At the DFT (r2SCAN) level, tetragonal HfMn2Al5 in I4/mmm, No. 139 shows a theoretical band gap with spin-orbit coupling of 0.00 eV.

According to DFT (r2SCAN), cubic TaSi in P213, No. 198 has a theoretical band gap with spin-orbit coupling of 0.00 eV.

According to DFT (r2SCAN), orthorhombic Mg5Bi in Pmmn, No. 59 has a theoretical band gap with spin-orbit coupling of 0.00 eV.

According to DFT (r2SCAN), Hf3Mn2Cu in P4/mmm has a theoretical band gap with spin-orbit coupling of 0.00 eV.

At the hybrid DFT (HSE06) level, a random mixed crystal of BaxPb1−xTiO3 (x = 0.095) in P4mm, No. 99 shows a theoretical band gap with spin-orbit coupling of 3.11 eV, a least direct gap at the points calculated of 4.09 eV and a theoretical gap bowing of 0.90 eV.

According to DFT (r2SCAN), tetragonal FeRhIr6 in P4/mmm, No. 123 has a theoretical band gap with spin-orbit coupling of 0.00 eV.

At the DFT (r2SCAN) level, Nb3Ir4Ga in P4/mmm shows a theoretical band gap with spin-orbit coupling of 0.00 eV.

According to DFT (r2SCAN), Th2ZrB6C3 in P6/mmm has a theoretical band gap with spin-orbit coupling of 0.00 eV.

At the DFT (r2SCAN) level, tetragonal Au6InSb in P4/mmm, No. 123 shows a theoretical band gap with spin-orbit coupling of 0.00 eV.